| crystal | symmetry | theory | result |
|---|---|---|---|
| triclinic SnCu$_2$SiBr$_{12}$ | P$\bar{1}$, no. 2 | PBEsol | cell volume 478.9 Å³; number of formula units Z 1; volume per atom 29.93 Å³ |
| rhombohedral UPa$_3$K$_4$N$_8$ | R$\bar{3}$m, no. 166 | r²SCAN | unit cell volume (hexagonal axes, Z = 3) 852.0 Å³ |
| 3R-TaS$_2$ | - | r2SCAN+D3(BJ) | volume of the unit cell (hexagonal axes) 174.8 Å³; number of formula units Z 3 |
| cubic SnIn | Pm$\bar{3}$m, no. 221 | HSE06 | volume of the unit cell 53.71 Å³; number of atoms in the cell 2 |